Calculated properties

| compound | space group | method | result |
|---|---|---|---|
| GeH3Cl | Cmc2_1 | r²SCAN+D4 | unit-cell volume 322.2 Å³; number of formula units Z 4 |
| Mg2GeO4 | Fd-3m | WC | cell volume 565.6 Å³; number of atoms in the cell 56; volume per atom 10.10 Å³ |
| SrCoFeO4 | Cc | DFT-r2SCAN | unit cell volume (Z = 4) 405.2 Å³ |
| CdSnGe2O7 | C2 | MACE-MPA-0 (machine-learned potential) | volume of the conventional unit cell 294.6 Å³; number of atoms in the cell 22; volume per atom 13.39 Å³ |
| PdNiGe2 | P2_1/m | PET-OMAD-S (machine-learned potential) | cell volume 116.0 Å³; number of atoms in the cell 8 |
| Ba2Au3Sn4As | P-4m2 | DFT-r2SCAN | cell volume (10 atoms) 267.0 Å³ |
| BeZnS2 | P3m1 | DFT-r2SCAN | unit-cell volume 67.99 Å³; number of atoms in the cell 4 |
| Cs2PaBr5Cl | I4mm | r²SCAN+rVV10 | unit cell volume 660.6 Å³; number of atoms in the cell 18 |